[SOGGA] tetragonal Zr4HfC5 in I4/mmm, C_i⁰, 50-site supercell, all Δμ = 0 relative to the elemental phases (remark: doubtful: it includes the strain energy of another functional's geometry): formation energy = 3.45 eV
[MACE-MPA-0 (machine-learned potential)] orthorhombic ZrTiCuS4 in Imma, Va_Ti⁰, 28-site supercell, all Δμ = 0 relative to the elemental phases: formation energy = 3.84 eV
[DFT (r2SCAN)] tetragonal HfZnN2 in I-42d, Hf_Zn⁰, 32-site supercell, all Δμ = 0 relative to the elemental phases: formation energy = -0.71 eV
[r²SCAN+rVV10] Pb7SnS8 in P4/mmm, neutral Pb vacancy (site 1 of 4), 32-atom cell, from the pure elements (remark: doubtful: a reported test of magnetic order or of stability may not show what is said of it): formation energy = 2.46 eV
[hybrid DFT (HSE06)] Lu2O2S in P-3m1, neutral O interstitial, 30-atom cell, from the pure elements: formation energy = 0.03 eV
[TM] orthorhombic RuTaP in Pnma, Ru_Ta⁰, 24-site supercell, all Δμ = 0 relative to the elemental phases (remark: doubtful: it includes the strain energy of another functional's geometry): formation energy = 1.38 eV
[DFT (r2SCAN)] tetragonal ScLaMg6 in P4/mmm, Sc_La⁰, 32-site supercell, all Δμ = 0 relative to the elemental phases: formation energy = 0.45 eV
[PET-OMat-S (machine-learned potential)] orthorhombic Sn4Cu11Ni in Pmm2, Sn_Cu⁰ (site 1 of 6), 32-site supercell, all Δμ = 0 relative to the elemental phases: formation energy = 1.22 eV
[DFT (r2SCAN)] Hf2NbSiC4 in Pmc21, neutral Hf vacancy (site 1 of 2), 32-atom cell, from the pure elements: formation energy = 5.23 eV
[DFT (r2SCAN)] monoclinic Al3InN4 in Cm, Va_Al⁰, 2a position, fractional coordinates 0.75, 0, 0.09, aluminum-rich environment: formation energy = 9.00 eV
[DFT (r2SCAN)] rhombohedral V7Ti6 in R-3m, Va_Ti⁰ (14-fold site), 52-site supercell, μ_V at the V-rich limit: formation energy = 2.21 eV
[r²SCAN+rVV10] InAsSe in Pm, neutral Se vacancy, Se-rich: formation energy = 1.95 eV
[DFT-LDA] trigonal NbSi4C5 in P3m1, Va_Si⁰ (site 4 of 4), 70-site supercell, all Δμ = 0 relative to the elemental phases (remark: doubtful: it includes the strain energy of another functional's geometry): formation energy = 7.67 eV
[DFT (r2SCAN)] tetragonal Al8Cu4U in I4/mmm, Va_Cu⁰, copper-rich environment: formation energy = 1.07 eV
[DFT (r2SCAN)] hexagonal Ga2Mo2C in P63/mmc, Va_Ga⁰, gallium-rich environment: formation energy = 2.33 eV
[DFT (r2SCAN)] tetragonal CuPd6Nb in P4/mmm, Va_Nb⁰, 32-site supercell, all Δμ = 0 relative to the elemental phases: formation energy = 3.48 eV
[r²SCAN+SOC] tetragonal Ga4Pd3IrLa2 in P-4m2, Pd_La⁰, 30-site supercell, all Δμ = 0 relative to the elemental phases (remark: doubtful: it includes the strain energy of another functional's geometry): formation energy = 3.03 eV
[DFT (r2SCAN)] CuInSeS in I212121, neutral S vacancy, S-rich: formation energy = 2.30 eV
[r²SCAN+rVV10] cubic AgTlCs2Cl6 in Fm-3m, Va_Cl⁰, chlorine-rich environment: formation energy = 1.71 eV
[BEEF-vdW] rhombohedral Bi3Sc8AsTe4 in R-3m, Bi_Te⁰ (site 1 of 2), 32-site supercell, all Δμ = 0 relative to the elemental phases (remark: doubtful: it includes the strain energy of another functional's geometry): formation energy = 1.07 eV
[r²SCAN+SOC] tetragonal Al4Pt3IrY2 in P-4m2, Pt_Ir⁰, 40-site supercell, all Δμ = 0 relative to the elemental phases (remark: doubtful: it includes the strain energy of another functional's geometry): formation energy = -0.36 eV
[rMS-RPBEl] SrAgVO4 in P21/m, neutral Sr vacancy, 28-atom cell, from the pure elements (remark: doubtful: it includes the strain energy of another functional's geometry): formation energy = 7.05 eV
[DFT (r2SCAN)] tetragonal InNi6V in P4/mmm, Va_In⁰, 32-site supercell, all Δμ = 0 relative to the elemental phases: formation energy = 2.46 eV
[r²SCAN+rVV10] monoclinic W3TaS3Se5 in Cm, Ta_i⁰, 24-site supercell, all Δμ = 0 relative to the elemental phases (remark: doubtful: the cells may differ in a second way, such as a distortion that only some of them made, so their differences needn't come from the stated change): formation energy = 1.56 eV
[hybrid DFT (HSE06)] BaLa2RuO6 in R-3, neutral Ba-on-La antisite, 40-atom cell, from the pure elements (remark: doubtful: it includes the strain energy of another functional's geometry): formation energy = 2.28 eV
[DFT (r2SCAN)] trigonal TiCr2Ag2Se6 in P-31m, Va_Ti⁰, titanium-rich environment: formation energy = 5.02 eV
[revTPSS] tetragonal Ru2SrBGe2 in P4/mmm, C_i⁰, 24-site supercell, all Δμ = 0 relative to the elemental phases (remark: doubtful: it includes the strain energy of another functional's geometry): formation energy = 1.77 eV
[DFT (r2SCAN)] monoclinic Al4Cu5Co in C2/m, Va_Cu⁰ (next to 6 Al and 4 Cu), 30-site supercell, all Δμ = 0 relative to the elemental phases: formation energy = 1.38 eV
[DFT (r2SCAN)] monoclinic Si4C in C2/m, Va_Si⁰ (site 2 of 4), 30-site supercell, μ_Si at the Si-rich limit: formation energy = 2.20 eV
[DFT (r2SCAN)] orthorhombic AlMnScS4 in Imma, Sc_Mn⁰, 28-site supercell, all Δμ = 0 relative to the elemental phases: formation energy = -2.53 eV
[DFT (r2SCAN)] tetragonal Ru2YSi2 in I4/mmm, Va_Si⁰, silicon-rich environment: formation energy = 4.91 eV
[DFT (PBEsol)] tetragonal Zn5AuPd4 in P4/mmm, Va_Zn⁰ (site 1 of 3), 40-site supercell, all Δμ = 0 relative to the elemental phases: formation energy = 1.71 eV